DFT results

| crystal | space group | method | result |
|---|---|---|---|
| rhombohedral CdCl6Pb | R-3 | DFT-r2SCAN | unit-cell volume (hexagonal axes) 628.3 Å³; number of formula units Z 3 |
| TiSi6(BH4)4F24 | I222 | r2SCAN+rVV10 | unit-cell volume 1283 Å³; number of atoms in the cell 102 |
| rhombohedral AlCuP2Se6 | R3 | r2SCAN+rVV10 | unit-cell volume (hexagonal axes, 30 atoms) 692.1 Å³ |
| tetragonal Li2O6PbW | P4/m | DFT-PBEsol | unit-cell volume 119.7 Å³; number of formula units Z 1 |
| rhombohedral Li4O12Si3Sn2 | R-3c | DFT-r2SCAN | unit-cell volume (hexagonal axes, 126 atoms) 1450 Å³ |
| orthorhombic Cl3HRb4 | Imma | PET-OMat-S (machine-learned potential) | unit-cell volume 1145 Å³; number of atoms in the cell 32 |
| orthorhombic AlLiO6Zr2 | Pmm2 | DFT-PBE | unit-cell volume (Z = 1) 131.3 Å³ |
| triclinic Au3Ba8Cu3Zn2 | P1 | DFT-PBEsol | unit-cell volume (Z = 1) 512.0 Å³ |
| trigonal SeTe | P3_221 | PET-OMat-S+D3(BJ) (machine-learned potential) | unit-cell volume 169.4 Å³; number of formula units Z 3; volume per atom 28.24 Å³ |
| Sr2Pd2Sn | Fdd2 | DFT-r2SCAN | unit-cell volume 1037 Å³; number of formula units Z 8 |
| tetragonal HfPS | P4/nmm | MACE-MPA-0 (machine-learned potential) | unit-cell volume (Z = 2) 97.92 Å³ |
| tetragonal B2Ca2Pt5Sc | P4/mbm | DFT-r2SCAN | unit-cell volume 316.6 Å³; number of atoms in the cell 20; volume per atom 15.83 Å³ |
| monoclinic F10O2Te2Xe | P2_1/c | r2SCAN+rVV10 | unit-cell volume 937.2 Å³; number of formula units Z 4; volume per atom 15.62 Å³ |
| CsNaGa2Sb8 | Pmn21 | r2SCAN+rVV10 | unit-cell volume (24 atoms) 792.7 Å³ |
| B2 PtSc | Pm-3m | PBE+D3 | unit-cell volume 34.64 Å³; number of atoms in the cell 2 |
| γ-platinum dibismuthide | - | PBE+D3(BJ) | unit-cell volume 228.1 Å³; number of formula units Z 3 |
| rhombohedral As2SeTe2 | R-3m | rev-vdW-DF2 | unit-cell volume (hexagonal axes, 15 atoms) 399.0 Å³ |
| monoclinic GeSiW | Cm | DFT-PBEsol | unit-cell volume (24 atoms) 339.0 Å³ |
| tetragonal BeGa2Te2 | I-4m2 | r2SCAN+rVV10 | unit-cell volume 244.8 Å³; number of atoms in the cell 10 |
| hexagonal AlB5Sb6 | P-62m | PBE+D3(BJ) | unit-cell volume 274.4 Å³; number of formula units Z 1; volume per atom 22.87 Å³ |
| Au2AgZn4 | R-3m | SevenNet-l3i5 (machine-learned potential) | unit-cell volume (hexagonal axes) 367.9 Å³; number of atoms in the cell 21 |
| tetragonal FeMgO2 | P4/mmm | DFT-PBEsol | unit-cell volume 38.31 Å³; number of formula units Z 1; volume per atom 9.577 Å³ |
| tetragonal CuLiRhSb | P4/nmm | DFT-PBEsol | unit-cell volume 115.1 Å³; number of atoms in the cell 8 |
| chalcopyrite CaGeN2 | - | r2SCANh | unit-cell volume 209.0 Å³; number of atoms in the cell 16 |